First-principles data

[r²SCAN+rVV10 with HSE06 band edges] Cd1 Se4 Zn3 in Amm2, Se on the Cd site (Se_{Cd}), at the chemical potential limit most favorable to the defect (remark: further charges may be stable): formation energy with Fermi level at valence band top (charge +2) = 0.75 eV, formation energy with Fermi level at valence band top (charge +1) = 0.97 eV, formation energy with Fermi level at valence band top (charge 0) = 1.49 eV, formation energy with Fermi level at valence band top (charge -1) = 3.25 eV, formation energy with Fermi level at valence band top (charge -2) = 4.91 eV
[r²SCAN with HSE06 band edges] Ca4 O5 Sr1 in C2/m, Ca monovacancy (V_{Ca}), 4i site, fractional coordinates 0.4, 0, 0.6, growth regime where this defect forms most readily: formation energy with Fermi level at valence band top (charge +2) = 3.58 eV, formation energy with Fermi level at valence band top (charge -1) = 4.21 eV, formation energy with Fermi level at valence band top (charge -2) = 5.67 eV
[r²SCAN with HSE06 band edges] Ba4 O19 Sb6 in I23, Mo-on-Sb substitution (Mo_{Sb}), at the chemical potential limit most favorable to the defect: formation energy with Fermi level at valence band top (charge +1) = 0.10 eV, formation energy with Fermi level at valence band top (charge 0) = 1.75 eV, formation energy with Fermi level at valence band top (charge -1) = 4.81 eV
[r²SCAN+rVV10 with HSE06 band edges] wurtzite aluminum antimonide in P6_3mc, Sb on the Al site (Sb_{Al}), at the chemical potential limit most favorable to the defect (remark: further charges may be stable): formation energy with Fermi level at valence band top (charge -4) = 8.53 eV
[r²SCAN+rVV10 with HSE06 band edges] InGa2As3 in Cc, Co on Ga's site, site 4a at 0.5 0.25 -0.0, in the growth that favours it most: formation energy with Fermi level at valence band top (charge 0) = 1.33 eV, formation energy with Fermi level at valence band top (charge -1) = 1.55 eV, formation energy with Fermi level at valence band top (charge -2) = 2.96 eV
[r²SCAN+rVV10 with HSE06 band edges] KDyS2 in R-3m, interstitial K, in the growth that favours it most: formation energy with Fermi level at valence band top (charge +1) = -0.58 eV, formation energy with Fermi level at valence band top (charge 0) = 2.58 eV
[r²SCAN with HSE06 band edges] Sr2ScGaS5 in Cmc21, Mg on Ga's site, in the growth that favours it most: formation energy with Fermi level at valence band top (charge +1) = 1.00 eV, formation energy with Fermi level at valence band top (charge 0) = 1.04 eV, formation energy with Fermi level at valence band top (charge -1) = 1.63 eV
[r²SCAN with HSE06 band edges] russellite bismuth tungstate, Cl-on-O substitution (Cl_{O}), Wyckoff 4a (0.07, 0.14, 0.61), at the chemical potential limit that most favors the defect: formation energy with Fermi level at valence band top (charge +1) = -1.06 eV
[r²SCAN with HSE06 band edges] orthorhombic iron disilicide, Si monovacancy (V_{Si}), 16g site at (0.13, 0.23, 0.45), under growth conditions most favorable to the defect (remark: further charges may be stable): formation energy with Fermi level at valence band top (charge 0) = 2.81 eV, formation energy with Fermi level at valence band top (charge -1) = 3.07 eV, formation energy with Fermi level at valence band top (charge -2) = 3.76 eV, formation energy with Fermi level at valence band top (charge -3) = 4.67 eV, formation energy with Fermi level at valence band top (charge -4) = 5.60 eV
[r²SCAN with HSE06 band edges] kyanite (Al2SiO5) in P-1, Al self-interstitial (Al_{i}), at the chemical potential limit most favorable to the defect (remark: further charges may be stable): formation energy with Fermi level at valence band top (charge +3) = -7.81 eV, formation energy with Fermi level at valence band top (charge +2) = -2.87 eV, formation energy with Fermi level at valence band top (charge +1) = 2.23 eV, formation energy with Fermi level at valence band top (charge 0) = 9.84 eV
[r²SCAN with HSE06 band edges] Ca2 O4 Ti1 in Pnma, N-on-O substitution (N_{O}), Wyckoff position 4c at (0.05, 0.25, 0.72), growth conditions giving the defect its lowest formation energy (remark: further charges may be stable): formation energy with Fermi level at valence band top (charge +2) = -0.33 eV, formation energy with Fermi level at valence band top (charge +1) = 1.31 eV, formation energy with Fermi level at valence band top (charge 0) = 2.59 eV, formation energy with Fermi level at valence band top (charge -1) = 5.21 eV
[r²SCAN with HSE06 band edges] Bi2 Ge1 O5 in Cmc2_1, Bi monovacancy (V_{Bi}), at the chemical potential limit most favorable to the defect (remark: further charges may be stable): formation energy with Fermi level at valence band top (charge +3) = 2.45 eV, formation energy with Fermi level at valence band top (charge +2) = 2.83 eV, formation energy with Fermi level at valence band top (charge +1) = 3.58 eV, formation energy with Fermi level at valence band top (charge 0) = 4.91 eV, formation energy with Fermi level at valence band top (charge -1) = 6.42 eV, formation energy with Fermi level at valence band top (charge -3) = 8.53 eV
[r²SCAN with HSE06 band edges] calcium metagermanate wollastonite, Ca self-interstitial (Ca_{i}), at the chemical potential limit most favorable to the defect (remark: further charges may be stable): formation energy with Fermi level at valence band top (charge +2) = -4.42 eV, formation energy with Fermi level at valence band top (charge 0) = 3.04 eV
[r²SCAN with HSE06 band edges] O4 Y2 in C2/m, N-on-O substitution (N_{O}), 4i site, fractional coordinates 0.41, 0, 0.56, in equilibrium with the competing phases the host would decompose into: formation energy with Fermi level at valence band top (charge +1) = 2.18 eV, formation energy with Fermi level at valence band top (charge 0) = 4.31 eV, formation energy with Fermi level at valence band top (charge -1) = 6.98 eV
[r²SCAN with HSE06 band edges] holmium tantalate in C2/c, H interstitial defect (H_{i}), at the chemical potential limit most favorable to the defect: formation energy with Fermi level at valence band top (charge +1) = -1.92 eV, formation energy with Fermi level at valence band top (charge -1) = 6.15 eV
[r²SCAN+rVV10 with HSE06 band edges] Cu1 Ge1 La3 Se7 in P6_3, Ge monovacancy (V_{Ge}), at the chemical potential limit most favorable to the defect: formation energy with Fermi level at valence band top (charge +2) = 1.05 eV, formation energy with Fermi level at valence band top (charge +1) = 1.60 eV, formation energy with Fermi level at valence band top (charge 0) = 2.46 eV, formation energy with Fermi level at valence band top (charge -1) = 3.74 eV, formation energy with Fermi level at valence band top (charge -2) = 4.32 eV, formation energy with Fermi level at valence band top (charge -4) = 7.25 eV
[r²SCAN with HSE06 band edges] Cu1 Ga1 O1 S1 in P2_1/c, O on the S site (O_{S}), at the chemical potential limit most favorable to the defect: formation energy with Fermi level at valence band top (charge 0) = 1.26 eV
[r²SCAN with HSE06 band edges] columbite-type MgV2O6 in Pbcn, Mg vacancy, in the growth that favours it most: formation energy with Fermi level at valence band top (charge +4) = -0.63 eV, formation energy with Fermi level at valence band top (charge +3) = -0.06 eV, formation energy with Fermi level at valence band top (charge +2) = 0.75 eV, formation energy with Fermi level at valence band top (charge +1) = 2.18 eV, formation energy with Fermi level at valence band top (charge 0) = 3.93 eV, formation energy with Fermi level at valence band top (charge -2) = 5.69 eV
[r²SCAN+rVV10 with HSE06 band edges] Bi1 Sc1 Te3 in R3m, F-on-Te substitution (F_{Te}), Wyckoff 3a (0, 0, 0.82), at the chemical potential limit that most favors the defect: formation energy with Fermi level at valence band top (charge +1) = 0.96 eV, formation energy with Fermi level at valence band top (charge -1) = 2.77 eV
[r²SCAN with HSE06 band edges] CdPdF6 in R-3, interstitial F, in the growth that favours it most: formation energy with Fermi level at valence band top (charge +1) = 1.36 eV, formation energy with Fermi level at valence band top (charge 0) = 1.94 eV, formation energy with Fermi level at valence band top (charge -1) = 4.38 eV
[r²SCAN+rVV10 with HSE06 band edges] Cd4 Mg1 S5 in I-4, In-on-Cd substitution (In_{Cd}), at the chemical potential limit most favorable to the defect: formation energy with Fermi level at valence band top (charge +1) = -1.79 eV, formation energy with Fermi level at valence band top (charge 0) = 0.76 eV
[r²SCAN with HSE06 band edges] zinc-blende aluminum nitride, vanadium-on-Al substitution, at the chemical potential limit most favorable to the defect: formation energy with Fermi level at valence band top (charge +2) = -3.01 eV, formation energy with Fermi level at valence band top (charge 0) = 1.79 eV, formation energy with Fermi level at valence band top (charge -1) = 6.57 eV
[r²SCAN with HSE06 band edges] Ba2 Ga1 In1 O5 in Imma, In on the Ba site (In_{Ba}), at the chemical potential limit most favorable to the defect: formation energy with Fermi level at valence band top (charge +1) = -0.46 eV, formation energy with Fermi level at valence band top (charge -1) = 3.80 eV
[r²SCAN+rVV10 with HSE06 band edges] HfSe3 in P21/m, interstitial H, in the growth that favours it most: formation energy with Fermi level at valence band top (charge +1) = 1.23 eV, formation energy with Fermi level at valence band top (charge 0) = 1.79 eV, formation energy with Fermi level at valence band top (charge -1) = 2.94 eV
[r²SCAN with HSE06 band edges] aragonite-type strontium carbonate, Li interstitial defect (Li_{i}), at the chemical potential limit most favorable to the defect (remark: further charges may be stable): formation energy with Fermi level at valence band top (charge +1) = -2.81 eV
[r²SCAN with HSE06 band edges] F6 In1 Y1 in Fm-3m, In on the Y site (In_{Y}), at the chemical potential limit most favorable to the defect: formation energy with Fermi level at valence band top (charge 0) = -0.09 eV, formation energy with Fermi level at valence band top (charge -1) = 7.63 eV, formation energy with Fermi level at valence band top (charge -2) = 15.98 eV
[r²SCAN with HSE06 band edges] Cd1 Mg5 O6 in C2/m, O monovacancy (V_{O}), Wyckoff position 8j (0.24, 0.18, 0.24), chemical potential limit giving the lowest defect formation energy (remark: further charges may be stable): formation energy with Fermi level at valence band top (charge +2) = -1.75 eV, formation energy with Fermi level at valence band top (charge +1) = 0.48 eV, formation energy with Fermi level at valence band top (charge 0) = 3.20 eV
[r²SCAN with HSE06 band edges] Al17 N3 O21 in P1, O on the N site (O_{N}), Wyckoff 1a (0.86, 0.09, 0.84), at the chemical potential limit that most favors the defect (remark: further charges may be stable): formation energy with Fermi level at valence band top (charge +1) = -3.92 eV, formation energy with Fermi level at valence band top (charge -1) = 7.90 eV
[r²SCAN+rVV10 with HSE06 band edges] 1T-ZrS2 in P-3m1, Ta on Zr's site, in the growth that favours it most (remark: further charges may be stable): formation energy with Fermi level at valence band top (charge +1) = -0.75 eV
[r²SCAN+rVV10 with HSE06 band edges] Al1 Ga1 Se5 Sr2 in Cmc2_1, Si-on-Ga substitution (Si_{Ga}), at the chemical potential limit most favorable to the defect (remark: further charges may be stable): formation energy with Fermi level at valence band top (charge +1) = -1.04 eV, formation energy with Fermi level at valence band top (charge -1) = 3.28 eV
[r²SCAN with HSE06 band edges] zirconia in P4_2/nmc, Zn interstitial defect (Zn_{i}), at the chemical potential limit most favorable to the defect (remark: further charges may be stable): formation energy with Fermi level at valence band top (charge +2) = -3.70 eV, formation energy with Fermi level at valence band top (charge 0) = 6.16 eV
[r²SCAN+rVV10 with HSE06 band edges] defect chalcopyrite CdAl2Te4, Te self-interstitial (Te_{i}), at the chemical potential limit most favorable to the defect (remark: further charges may be stable): formation energy with Fermi level at valence band top (charge +4) = 1.50 eV, formation energy with Fermi level at valence band top (charge +3) = 1.02 eV, formation energy with Fermi level at valence band top (charge +2) = 0.75 eV, formation energy with Fermi level at valence band top (charge +1) = 1.38 eV, formation energy with Fermi level at valence band top (charge 0) = 2.08 eV, formation energy with Fermi level at valence band top (charge -1) = 4.34 eV